DFT results

GaIn₄As₃N₂ in C2/m / DFT-r2SCAN / unit cell volume: 371.0 Å³ / number of formula units Z: 2
Pb2BiNbO6 in Amm2 / r²SCAN+rVV10 / unit cell volume (20 atoms): 330.3 Å³
MnCo2Ni in P4/mmm / DFT-r2SCAN (remark: doubtful: it relaxed to a cell whose proportions differ from the given one's by over 8%) / volume of the unit cell: 46.02 Å³ / number of formula units Z: 1
Mo-Fe-Ni compound MoFeNi₆ in P4/mmm / DFT-r2SCAN / unit cell volume: 90.00 Å³ / number of formula units Z: 1
Tc-Mn-Ir compound TcMn₆Ir₆ in Pmmm / DFT-r2SCAN / unit cell volume: 359.6 Å³ / number of atoms in the cell: 26 / volume per atom: 13.83 Å³
Cu₂CdPbTe₄ (copper cadmium lead telluride) in I-42m / N12 / unit-cell volume: 491.8 Å³ / number of formula units Z: 2
B3 MgTe / DFT-r2SCAN / volume of the unit cell (8 atoms): 270.6 Å³
CdMgGe₂P₄ in Pc / DFT-HSE06 / unit cell volume: 357.0 Å³ / number of formula units Z: 2
Sr7Cu4Tc6O21 in P-1 / r²SCAN+U / unit cell volume: 965.2 Å³ / number of formula units Z: 2 / volume per atom: 12.70 Å³
CdZnO₂ (cadmium zinc oxide) in R-3m / SevenNet-0 (machine-learned potential) / unit cell volume (hexagonal axes): 142.8 Å³ / number of atoms in the cell: 12 / volume per atom: 11.90 Å³
In2SnBi2 in C2/m / r²SCAN+rVV10 / volume of the conventional unit cell (Z = 4): 582.4 Å³
Hf-Fe-Pt compound Hf₂FePt in Fm-3m / DFT-r2SCAN / cell volume: 275.2 Å³ / number of atoms in the cell: 16
Al₄GaPSb₄ in R3m / DFT-r2SCAN / volume of the conventional unit cell (hexagonal axes, 30 atoms): 823.2 Å³ / volume per atom: 27.44 Å³
Na₂NiO₂ (sodium nickel oxide) in P-3m1 / vdW-DF / unit cell volume (5 atoms): 73.99 Å³
Au2AgSn2 in P3m1 / DFT-r2SCAN / volume of the conventional unit cell (Z = 1): 112.1 Å³
SrGaAlTe4 in P4/nbm / r²SCAN+rVV10 / unit cell volume (Z = 2): 458.2 Å³ / volume per atom: 32.73 Å³
KNaCu₂C₄ (potassium sodium copper carbide) in P4/mmm / SevenNet-0 (machine-learned potential) / volume of the unit cell: 329.7 Å³ / number of atoms in the cell: 16
LuPt₂Si₂ (lutetium platinum silicide) in I4/mmm / DFT-r2SCAN / unit cell volume (10 atoms): 167.2 Å³ / volume per atom: 16.72 Å³
Sr₂MnFeO₆ (strontium manganese iron oxide) in P3m1 / r²SCAN+U / cell volume V (20 atoms): 237.0 Å³ / volume per atom: 11.85 Å³
Hf₃N₄ (hafnium nitride) in I-43d / r²SCAN+rVV10 / cell volume V: 424.8 Å³ / number of formula units Z: 4
VWN2 in P-6m2 / DFT-PBE / volume of the unit cell: 38.15 Å³ / number of formula units Z: 1
SrSeBr in Cmce / r²SCAN+rVV10 / unit cell volume: 722.9 Å³ / number of atoms in the cell: 24
Cd₃S₂Se in P-4m2 / PET-OMat-S (machine-learned potential) / unit cell volume: 328.2 Å³ / number of formula units Z: 2 / volume per atom: 27.35 Å³
Li₄Zn₃CdP₄ (lithium zinc cadmium phosphide) in P-43m / DFT-PBE / volume of the unit cell: 199.9 Å³ / number of formula units Z: 1
Cs₄CuO₄ (cesium copper oxide) in P-43m / DFT-r2SCAN / unit-cell volume: 233.3 Å³ / number of atoms in the cell: 9
Al₃In₃Sb₂As₄ in P3m1 / DFT-r2SCAN / unit cell volume: 333.5 Å³ / number of atoms in the cell: 12
Hg₂Cu₂SiSe₅ in Cc / r²SCAN+rVV10 / cell volume V (40 atoms): 939.2 Å³ / volume per atom: 23.48 Å³
Ce-Pd-Bi compound Ce₃Pd₃Bi₄ in I-43d / revTPSS / unit cell volume: 974.4 Å³ / number of atoms in the cell: 40
CuAu-I InAlAs₂ / PBEsol+D3 / volume of the conventional unit cell (4 atoms): 99.58 Å³ / volume per atom: 24.89 Å³
ZrNBr in R-3m / DFT (LDA) / unit cell volume (hexagonal axes, 18 atoms): 322.3 Å³
Sm2Fe17N3 in R-3m / DFT-r2SCAN / unit cell volume (hexagonal axes, Z = 3): 834.2 Å³
Pt₄Se₇Te in P3m1 / r²SCAN+D3(BJ) / unit cell volume (12 atoms): 255.6 Å³